Calculated properties

r²SCAN run on amorphous tin aluminum oxide (Al/(Sn+Al) = 0.34) (remark: a learned potential made the glass) finished: static dielectric constant = 12.7
r²SCAN run on amorphous aluminum germanium boron oxide (Ge/(Al+Ge+B) = 0.13, B/(Al+Ge+B) = 0.1) (remark: a learned potential made the glass) finished: static dielectric constant = 9.275
r²SCAN run on amorphous Al85Nb15 oxide (remark: a learned potential made the glass) finished: static dielectric constant = 11.025
r²SCAN+rVV10 run on amorphous Ge–Te–Se (23 at.% Ge, 40 at.% Te and 37 at.% Se) (remark: a learned potential made the glass) finished: static dielectric constant = 15.2
r²SCAN run on amorphous aluminum lanthanum zirconium silicon oxide (La/(Al+La+Zr+Si) = 0.24, Zr/(Al+La+Zr+Si) = 0.17, Si/(Al+La+Zr+Si) = 0.06) (remark: a learned potential made the glass) finished: static dielectric constant = 15.127
r²SCAN run on amorphous zinc tin zirconium gallium oxide (Sn/(Zn+Sn+Zr+Ga) = 0.29, Zr/(Zn+Sn+Zr+Ga) = 0.28, Ga/(Zn+Sn+Zr+Ga) = 0.05) (remark: a learned potential made the glass) finished: static dielectric constant = 16.415
r²SCAN run on amorphous Ge–Te–Se (19 at.% Ge, 26 at.% Te and 55 at.% Se) (remark: a learned potential made the glass) finished: static dielectric constant = 13.310
r²SCAN run on amorphous tin aluminum gallium indium oxide (Al/(Sn+Al+Ga+In) = 0.27, Ga/(Sn+Al+Ga+In) = 0.1, In/(Sn+Al+Ga+In) = 0.09) (remark: a learned potential made the glass) finished: static dielectric constant = 13.403
r²SCAN run on amorphous Zr0.45Hf0.37La0.18O1.015N0.596 (remark: a learned potential made the glass) finished: static dielectric constant = 26.517
r²SCAN+rVV10 run on amorphous Sb–S (37 at.% Sb and 63 at.% S) (remark: a learned potential made the glass) finished: static dielectric constant = 22.9
r²SCAN run on amorphous Hf-Ge-O (cation ratio Hf:Ge = 92:8) (remark: a learned potential made the glass) finished: static dielectric constant = 18.167
r²SCAN run on amorphous Al72Ge28 oxide (remark: a learned potential made the glass) finished: static dielectric constant = 8.793
r²SCAN run on amorphous hafnium aluminum titanium oxide (Al/(Hf+Al+Ti) = 0.37, Ti/(Hf+Al+Ti) = 0.08) (remark: a learned potential made the glass) finished: static dielectric constant = 16.061
r²SCAN run on amorphous Ge–As–Te (29 at.% Ge, 34 at.% As and 37 at.% Te) (remark: a learned potential made the glass) finished: static dielectric constant = 23.069
r²SCAN run on amorphous Ge–As–Te (26 at.% Ge, 30 at.% As and 44 at.% Te) (remark: a learned potential made the glass) finished: static dielectric constant = 22.659
r²SCAN run on amorphous zinc silicon tin gallium oxide (Si/(Zn+Si+Sn+Ga) = 0.2, Sn/(Zn+Si+Sn+Ga) = 0.19, Ga/(Zn+Si+Sn+Ga) = 0.08) (remark: a learned potential made the glass) finished: static dielectric constant = 11.424
r²SCAN run on amorphous hafnium tantalum niobium oxide (Ta/(Hf+Ta+Nb) = 0.33, Nb/(Hf+Ta+Nb) = 0.06) (remark: a learned potential made the glass) finished: static dielectric constant = 17.887
r²SCAN run on amorphous aluminum hafnium silicon oxide (Hf/(Al+Hf+Si) = 0.34, Si/(Al+Hf+Si) = 0.05) (remark: a learned potential made the glass) finished: static dielectric constant = 12.012
r²SCAN run on amorphous Hf57Ta43 oxide (remark: a learned potential made the glass) finished: static dielectric constant = 16.618
r²SCAN run on amorphous hafnium strontium aluminum oxide (Sr/(Hf+Sr+Al) = 0.22, Al/(Hf+Sr+Al) = 0.05) (remark: a learned potential made the glass) finished: static dielectric constant = 17.485
r²SCAN run on amorphous tin hafnium gallium oxide (Hf/(Sn+Hf+Ga) = 0.24, Ga/(Sn+Hf+Ga) = 0.16) (remark: a learned potential made the glass) finished: static dielectric constant = 14.590
r²SCAN run on amorphous Al60Ca40 oxynitride with 32% N (remark: a learned potential made the glass) finished: static dielectric constant = 11.063
r²SCAN run on amorphous Ge–Te–Se (15 at.% Ge, 17 at.% Te and 68 at.% Se) (remark: a learned potential made the glass) finished: static dielectric constant = 11.581
r²SCAN run on amorphous SiMgON (37.7 at.% Si, 3.7 at.% Mg, 17.6 at.% O and 41 at.% N) (remark: a learned potential made the glass) finished: static dielectric constant = 8.36
r²SCAN run on amorphous B:H (38 at.% H, 1.888 g/cc) (remark: a learned potential made the glass) finished: static dielectric constant = 8.360
r²SCAN run on amorphous SiAlON (26.4 at.% Si, 10.3 at.% Al, 53.9 at.% O and 9.5 at.% N) (remark: a learned potential made the glass) finished: static dielectric constant = 5.42
r²SCAN run on amorphous Si70La21Al9 oxynitride with 60% N (remark: a learned potential made the glass) finished: static dielectric constant = 12.073
r²SCAN run on amorphous hafnium niobium oxide (Nb/(Hf+Nb) = 0.18) (remark: a learned potential made the glass) finished: static dielectric constant = 19.812
r²SCAN run on amorphous zinc germanium tungsten gallium oxide (Ge/(Zn+Ge+W+Ga) = 0.23, W/(Zn+Ge+W+Ga) = 0.2, Ga/(Zn+Ge+W+Ga) = 0.06) (remark: a learned potential made the glass) finished: static dielectric constant = 10.7
r²SCAN run on amorphous magnesium aluminum silicon oxide (Al/(Mg+Al+Si) = 0.33, Si/(Mg+Al+Si) = 0.31) (remark: a learned potential made the glass) finished: static dielectric constant = 7.665
r²SCAN run on amorphous silicon lithium titanium oxide (Li/(Si+Li+Ti) = 0.05, Ti/(Si+Li+Ti) = 0.05) (remark: a learned potential made the glass) finished: static dielectric constant = 4.350
r²SCAN run on amorphous aluminum magnesium hafnium oxide (Mg/(Al+Mg+Hf) = 0.09, Hf/(Al+Mg+Hf) = 0.06) (remark: a learned potential made the glass) finished: static dielectric constant = 9.939